Calculated properties

Crystal & Symmetry & Functional & Result \\
\hline
Ag4La3Ba & P4/mmm, no. 123 & r2SCAN & elastic constant (C11) 71.1 GPa; elastic constant (C12) 30.2 GPa; elastic constant (C13) 35.2 GPa; elastic constant (C33) 70.5 GPa; elastic constant (C44) 17.6 GPa; elastic constant (C66) 12.9 GPa \\
Hf15SrO31 & P1, no. 1 & r2SCAN & elastic constant (C44) 109 GPa; elastic constant (C55) 83.2 GPa; elastic constant (C66) 100 GPa; elastic constant (C14) 4.6 GPa; elastic constant (C15) 6.9 GPa; elastic constant (C16) 25.7 GPa \\
Ir3ScB4 & P63/m, no. 176 & r2SCAN & elastic constant (C11) 428 GPa; elastic constant (C12) 162 GPa; elastic constant (C13) 222 GPa; elastic constant (C33) 415 GPa; elastic constant (C44) 114 GPa \\
ScLaAs2 & R-3m, no. 166 & r2SCAN & elastic constant (C11) 138 GPa; elastic constant (C12) 43.0 GPa; elastic constant (C13) 53.3 GPa; elastic constant (C33) 131 GPa; elastic constant (C44) 59.2 GPa; elastic constant (C14) 15.3 GPa \\
Zn2MnSe3 & Cc & r2SCAN & elastic constant (C44) 20.5 GPa; elastic constant (C55) 20.6 GPa; elastic constant (C66) 26.4 GPa; elastic constant (C15) 8.6 GPa; elastic constant (C25) -7.9 GPa; elastic constant (C35) 0.2 GPa \\
C10H7F3O3 & P-1, no. 2 & r²SCAN+rVV10 & elastic constant (C11) 20.2 GPa; elastic constant (C12) 8.6 GPa; elastic constant (C13) 11.9 GPa; elastic constant (C22) 16.9 GPa; elastic constant (C23) 14.0 GPa; elastic constant (C33) 21.7 GPa \\
La6Ir3Sn & P21/m & r2SCAN & elastic constant (C11) 67.2 GPa; elastic constant (C12) 46.6 GPa; elastic constant (C13) 46.0 GPa; elastic constant (C22) 95.7 GPa; elastic constant (C23) 52.8 GPa; elastic constant (C33) 78.2 GPa \\
GaSi3C3N & Pm, no. 6 & r2SCAN & elastic constant (C44) 180 GPa; elastic constant (C55) 146 GPa; elastic constant (C66) 146 GPa; elastic constant (C15) 2.1 GPa; elastic constant (C25) -2.0 GPa; elastic constant (C35) 4.0 GPa \\
Mn2AgS4 & Fd-3m, no. 227 & r2SCAN & elastic constant (C11) 90.1 GPa; elastic constant (C12) 73.3 GPa; elastic constant (C44) 31.5 GPa \\
La2Ni9Ga & Cmmm & r2SCAN & elastic constant (C11) 210 GPa; elastic constant (C12) 107 GPa; elastic constant (C13) 99.5 GPa; elastic constant (C22) 214 GPa; elastic constant (C23) 95.5 GPa; elastic constant (C33) 259 GPa \\
Pt4Ni3V2 & C2/m, no. 12 & r2SCAN & elastic constant (C46) 11.3 GPa \\
La6Ge2SbTe3 & C2/m, no. 12 & r²SCAN+rVV10 & elastic constant (C11) 132 GPa; elastic constant (C12) 18.5 GPa; elastic constant (C13) 23.9 GPa; elastic constant (C22) 103 GPa; elastic constant (C23) 55.3 GPa; elastic constant (C33) 95.6 GPa \\
RuMnAs4 & P2/m, no. 10 & r2SCAN & elastic constant (C11) 234 GPa; elastic constant (C12) 75.6 GPa; elastic constant (C13) 49.1 GPa; elastic constant (C22) 138 GPa; elastic constant (C23) 24.0 GPa; elastic constant (C33) 256 GPa \\
GaMo2C & C2/m, no. 12 & r2SCAN & elastic constant (C46) -2.3 GPa \\
CoCuP2O7 & P1, no. 1 & r²SCAN+U & elastic constant (C45) 0.8 GPa; elastic constant (C46) -0.8 GPa; elastic constant (C56) 2.9 GPa \\
Rh2CaAs2 & P4/nmm, no. 129 & r2SCAN & elastic constant (C11) 157 GPa; elastic constant (C12) 101 GPa; elastic constant (C13) 116 GPa; elastic constant (C33) 181 GPa; elastic constant (C44) 46.0 GPa; elastic constant (C66) 32.6 GPa \\
Ni5Ge & Cmme, no. 67 & r2SCAN & elastic constant (C11) 355 GPa; elastic constant (C12) 173 GPa; elastic constant (C13) 113 GPa; elastic constant (C22) 266 GPa; elastic constant (C23) 190 GPa; elastic constant (C33) 324 GPa \\
Cu2BaF8 & C2, no. 5 & r2SCAN & elastic constant (C11) 66.6 GPa; elastic constant (C12) 15.1 GPa; elastic constant (C13) 28.3 GPa; elastic constant (C22) 42.3 GPa; elastic constant (C23) 25.2 GPa; elastic constant (C33) 48.2 GPa \\
BiInBa & P3m1, no. 156 & r²SCAN+rVV10 & elastic constant (C11) 60.6 GPa; elastic constant (C12) 21.7 GPa; elastic constant (C13) 24.3 GPa; elastic constant (C33) 36.0 GPa; elastic constant (C44) 26.3 GPa; elastic constant (C14) -15.5 GPa \\
rhombohedral BiI3 & - & r²SCAN+rVV10 & elastic constant (C11) 25.2 GPa; elastic constant (C12) 8.1 GPa; elastic constant (C13) 6.0 GPa; elastic constant (C33) 19.3 GPa; elastic constant (C44) 5.9 GPa; elastic constant (C14) 0.0 GPa \\
VAgAu4 & Pmmm & r2SCAN & elastic constant (C11) 140 GPa; elastic constant (C12) 138 GPa; elastic constant (C13) 116 GPa; elastic constant (C22) 159 GPa; elastic constant (C23) 130 GPa; elastic constant (C33) 175 GPa \\
TaTe4 & P4/mcc, no. 124 & r²SCAN+rVV10 & elastic constant (C11) 91.1 GPa; elastic constant (C12) 24.9 GPa; elastic constant (C13) 12.1 GPa; elastic constant (C33) 103 GPa; elastic constant (C44) 14.5 GPa; elastic constant (C66) 27.1 GPa \\
ordered BaMg0.75Zn0.25 & P4/mmm, no. 123 & r2SCAN & elastic constant (C11) 27.7 GPa; elastic constant (C12) 11.5 GPa; elastic constant (C13) 14.0 GPa; elastic constant (C33) 26.1 GPa; elastic constant (C44) 17.7 GPa; elastic constant (C66) 16.8 GPa \\
Zn2Au4Ca3 & C2/m, no. 12 & r2SCAN & elastic constant (C11) 81.1 GPa; elastic constant (C12) 68.4 GPa; elastic constant (C13) 44.1 GPa; elastic constant (C22) 114 GPa; elastic constant (C23) 58.2 GPa; elastic constant (C33) 90.4 GPa \\